Calculated properties

Fe(BF4)2 (space group C2/m) by r²SCAN+U+rVV10 -> net moment 0.00 μB per formula unit
Ge2SiS6 (space group No. 72) by DFT-r2SCAN -> net moment 0.00 μB per formula unit
Sr2RuSnO6 (space group No. 123) by DFT-PBEsol (remark: another spin order may be lower) -> net moment 0.59 μB per formula unit
Heusler Ru2TaGa (space group No. 225) by DFT-r2SCAN -> net moment 0.00 μB per formula unit
Ba2RuO6 (space group No. 63) by DFT-r2SCAN -> net moment 0.00 μB per formula unit
Mn6Sn4C (space group No. 194) by DFT-PBE (remark: another spin order may be lower) -> net moment 11.90 μB per formula unit
HoY3Ti4O14 (space group No. 15) by DFT-r2SCAN (remark: 4f moments left out) -> net moment 0.00 μB per formula unit
MgBeSi2As4 (space group I-4) by r²SCAN+rVV10 -> net moment 0.00 μB per formula unit
PbInBSe4 (space group No. 82) by r²SCAN+rVV10 -> net moment 0.00 μB per formula unit
Fr2NiCl4 (space group No. 139) by r²SCAN+U+rVV10 -> net moment 0.00 μB per formula unit
CrPt5 (space group P4/mmm) by MS1 (remark: another spin order may be lower) -> net moment 1.23 μB per formula unit
Fe4Ni5Al10 (space group No. 87) by DFT-r2SCAN -> net moment 0.00 μB per formula unit